Within r²SCAN+U, Ca2FeNiO6 (space group C2/m, monoclinic) is found to have a DOS(EF) of 0.19 per eV per atom.

Within DFT-r2SCAN, O4SnTi (space group Cm, monoclinic) (temp. 300 K) is found to have a lattice thermal conductivity of 9.0 W/mK, an isotope-pure lattice thermal conductivity (LTC) of 9.1 W/mK, a polycrystalline lattice thermal conductivity (100 nm grain size) of 5.8 W/mK, a lattice thermal diffusivity of 3.3 mm²/s, a ρc_v of 2.72 MJ/(m³ K) and an anharmonic linewidth/frequency (heat-capacity-weighted, %) of 2.1.

Within HSE12s, Li4S4Ti (space group I-42m, tetragonal) is found to have a wavenumber of the lowest-lying optical phonon at the Brillouin zone centre (negative if imaginary) of 120.5 cm-1.

Within DFT-r2SCAN, Au3Y (space group Pmmn, orthorhombic) is found to have an elongation of the equilibrium morphology of 1.09, a flatness of the crystal's equilibrium form of 1.047, an area-weighted mean surface energy from the Wulff construction of 1.03 J m⁻², a formation energy of a 5-nanometer particle of -0.597 eV atom⁻¹ and a sphericity Ψ of the equilibrium particle shape of 0.95.

Within r²SCAN+rVV10, Br5Cs2ISn (space group I4mm, tetragonal) is found to have a conduction-band effective mass parallel to the ab plane of 0.39 m0 and an electron effective mass along [001] of 0.30 m0.

PdPtZn2 (space group P4/mmm, tetragonal) was studied in the RPA on a reaction (on r²SCAN's orbitals), where its energy required to release solid zinc in the random-phase approximation equals 1.11 eV per Zn atom.

Within the relaxation of a second structure type (r²SCAN), antifluorite Li2S is found to have a calculated Eg^KS(rutile phase) − Eg^KS(initial phase) of -0.71 eV and a relative change in volume on going to the rutile phase of 18.0 %.

glassy Si–B–P–O (18.4 at.% Si, 8 at.% B, 7 at.% P and 66.5 at.% O) was studied in r²SCAN+rVV10 (remark: a learned potential made the glass; the cells have voids), where its longitudinal acoustic velocity equals 5.14 km/s and its transverse sound velocity vt equals 3.12 km/s.